Crystal & Space group & Method & Result \\
\hline
triclinic Bi$_4$Cu$_4$W$_7$O$_{32}$S & P1 & r²SCAN & unit cell volume 635.0 Å³; number of atoms in the cell 48 \\
hexagonal Al$_3$NiCuIrY$_3$ & P$\bar{6}$2m & SOGGA & conventional cell volume 330.6 Å³; number of formula units Z 2; volume per atom 18.36 Å³ \\
Ca3Au2AgIn3 & P-62m & PET-OMAD-S (machine-learned potential) & conventional cell volume 208.3 Å³; number of atoms in the cell 9 \\
cubic PbNiMgLi & F$\bar{4}$3m & MACE-MPA-0 (machine-learned potential) & volume of the conventional unit cell 266.3 Å³; number of formula units Z 4 \\